{"formula": "tetragonal Ti2Si (101) surface", "sg": "#140", "xc": "GGA-PBEsol", "workfunction [eV]": 3.67}
{"formula": "orthorhombic Ir3Co (100) surface", "sg": "#44", "case": "film 5.4 angstroms in thickness", "xc": "HSE06", "remark": "doubtful", "workfunction [eV]": 4.96}